Calculated properties

When AuBa2NNi in No. 123 is calculated with r2SCAN, the second-order elastic constant C11 is 103 GPa, the second-order elastic constant C12 is 32.4 GPa, the second-order elastic constant C13 is 29.4 GPa, the second-order elastic constant C33 is 195 GPa, the second-order elastic constant C44 is 20.1 GPa and the second-order elastic constant C66 is 20.4 GPa. We ran r2SCAN on Ba2N3W in No. 2 and found that its second-order elastic constant C44 is 36.4 GPa, its second-order elastic constant C55 is 28.6 GPa, its second-order elastic constant C66 is 24.2 GPa, its second-order elastic constant C14 is 3.5 GPa, its second-order elastic constant C15 is -4.2 GPa and its second-order elastic constant C16 is -5.6 GPa. When AuH4Rb3 in No. 59 is calculated with r2SCAN, the second-order elastic constant C44 is 12.7 GPa, the second-order elastic constant C55 is 2.4 GPa and the second-order elastic constant C66 is 13.9 GPa. We ran r2SCAN on GaIn2Rh3 in No. 65 and found that its second-order elastic constant C11 is 265 GPa, its second-order elastic constant C12 is 121 GPa, its second-order elastic constant C13 is 162 GPa, its second-order elastic constant C22 is 267 GPa, its second-order elastic constant C23 is 157 GPa and its second-order elastic constant C33 is 215 GPa.